DFT results

According to r²SCAN, Y6NSe3S2 (C2/m) has a reflectance (450 nm) of 19 %, a reflectance (550 nm) of 45 %, a reflectance (633 nm) of 60 % and a reflectance (650 nm) of 62 %.
At the r2SCAN+rVV10 level, Mg2Si(111)/CaZnF4(001) shows a work of separation of 0.907 J/m², a shortest distance across of 1.91 Å and an interface dipole of -0.507 eV.